DFT results

- TiNbC2 [P4/mmm]: r2SCAN+rVV10 volume of the unit cell (Z = 1) 43.23 Å³, volume per atom 10.81 Å³
- La$_2$PdCu intermetallic [Amm2]: r²SCAN unit cell volume (8 atoms) 204.1 Å³